First-principles data

Within r2SCAN+rVV10, BiRuO₄ in P2₁, No. 4 is found to have a cell volume V (12 atoms) of 149.3 Å³.